DFT results

MgTiN2 in R-3m by r2SCAN meta-GGA => magnetic moment 0.00 μB/formula unit
hexagonal Ba₃Pt₂InO₉ in P6₃/mmc, No. 194 by r2SCAN meta-GGA => net magnetic moment 0.85 μB per formula unit